Simulation summary

formula  symmetry  method  cell volume (12 atoms) [Å³]
ordered Hf₀.₇₅Zr₀.₂₅O₂  P2/m  DFT-r2SCAN  151.7